AgAuNb2S4 (space group P-3m1, No. 164) / r²SCAN / interband onset: 0.72 eV / sunlight absorbed by an opaque piece: 61 % / daylight through a 10 nm film: 39 % / width of hyperbolic range: 0.00 eV / mean interband ε2 from 800 to 2500 nm: 6.6